zircon-type ScVO4 (space group I41/amd), interstitial O; r²SCAN with HSE06 band edges; PL band width W(300 K) for hole capture by the -2 state 0.67 eV
hexagonal Al3C3Tm (space group P63/mmc), aluminum vacancy (V(Al)), 4f (1/3, 2/3, z) with z = 0.63, growth limit where the defect's ΔHf is lowest; r²SCAN with HSE06 band edges; formation energy at the VBM for charge state -3 5.20 eV